NbRh₄Pt₄ in I4/mmm by r²SCAN → DOS(EF) 0.79 per eV per atom
MgAu₄In in Cmmm by r²SCAN → DOS(EF) 0.29 per eV per atom
BaIrP in P2₁3 by r²SCAN → DOS(EF) 0.28 per eV per atom
Rb₅ThO₅ in C2/m by r²SCAN → DOS(EF) 0.75 per eV per atom
Sc3Ru2Ga in P4/mmm by r²SCAN → DOS(EF) 0.48 per eV per atom
TiFe5Al4 in P4/mmm by r²SCAN → DOS(EF) 0.50 per eV per atom
Y₃Ir₂Zn in P4/mmm by r²SCAN → DOS(EF) 0.52 per eV per atom
Sc₂Rh₂Ga₃Al in Cm by r²SCAN → DOS(EF) 0.59 per eV per atom
SrNiCuIn in R3m by r²SCAN → DOS(EF) 0.50 per eV per atom
CrZn₂Al₈ in C2/m by r²SCAN → DOS(EF) 0.35 per eV per atom
Co₄Ni in I4/m by r²SCAN → DOS(EF) 0.90 per eV per atom
Sc₂RhSn in P4/mmm by r²SCAN → DOS(EF) 0.50 per eV per atom
CaY₂ScCo in P4/mmm by r²SCAN → DOS(EF) 0.99 per eV per atom
Ni₅RhGe₂ in Pbam by r²SCAN → DOS(EF) 0.54 per eV per atom
Ni₃Pt₂Cu in C2/m by r²SCAN → DOS(EF) 0.99 per eV per atom
HfTiZn4 in Pmmm by r²SCAN → DOS(EF) 0.65 per eV per atom
ScRuAl in I4mm by r²SCAN → DOS(EF) 0.048 per eV per atom
La₂Au₃ in I4/mmm by r²SCAN → DOS(EF) 0.57 per eV per atom
Ca₅Si₃ in I4/mcm by r²SCAN → DOS(EF) 0.25 per eV per atom
Ca3La3Au4 in Amm2 by r²SCAN → DOS(EF) 0.90 per eV per atom
HfCoPdAl in F-43m by r²SCAN → DOS(EF) 0.35 per eV per atom
NiSbS (nickel antimony sulfide) in Pmn2₁ by r²SCAN → DOS(EF) 0.44 per eV per atom
MgHfCuIn in P4mm by r²SCAN → DOS(EF) 0.58 per eV per atom
La₃Ga₂Ge₃ in I4cm by r²SCAN → DOS(EF) 0.48 per eV per atom